First-principles data

r2SCAN gives the phosphorus 2p core state in orthorhombic Zr2AsPS2 (Imm2, No. 44) (reference: CoP, in space group 62) a Fermi-level-referenced binding energy (BE) of 127.82 eV, a chemical shift of the core level of -1.68 eV, an initial-state core-level shift of -1.80 eV and a final-state screening contribution to the chemical shift of 0.12 eV. HSE06 predicts that the tellurium 3d5/2 core state in tetragonal zirconium telluride (Zr3Te) (I-4, No. 82) has a Fermi-level-referenced binding energy (BE) of 570.91 eV.